{"formula": "WTaGeSi3", "sg": "Cm", "xc": "PET-OMAD-S (machine-learned potential)", "volume of the unit cell [Å³]": 170.9, "number of atoms in the cell": 12}
{"formula": "AgCu3Zn4", "sg": "P4/mmm", "xc": "PET-OMat-S (machine-learned potential)", "volume of the unit cell [Å³]": 110.2, "number of formula units Z": 1, "volume per atom [Å³]": 13.78}
{"formula": "LuIr2Ge2", "sg": "I4/mmm", "xc": "r²SCAN", "volume of the unit cell [Å³]": 171.7, "number of formula units Z": 2, "volume per atom [Å³]": 17.17}
{"formula": "AuTe2Br", "sg": "Cmcm", "xc": "r²SCAN+rVV10", "volume of the unit cell [Å³]": 455.0, "number of atoms in the cell": 16, "volume per atom [Å³]": 28.44}
{"formula": "In2Al2As3N", "sg": "Amm2", "xc": "PBEsol", "volume of the unit cell [Å³]": 344.8, "number of formula units Z": 2}
{"formula": "Zr3Cu4Si2", "sg": "P-62m", "xc": "PBEsol", "volume of the unit cell [Å³]": 135.7, "number of atoms in the cell": 9}
{"formula": "Rb2CaMgSb2", "sg": "P-4m2", "xc": "r²SCAN", "volume of the unit cell [Å³]": 225.3, "number of formula units Z": 1, "volume per atom [Å³]": 37.54}
{"formula": "cadmoselite (cadmium selenide)", "xc": "bond-order (force field)", "volume of the unit cell [Å³]": 110.5, "number of atoms in the cell": 4}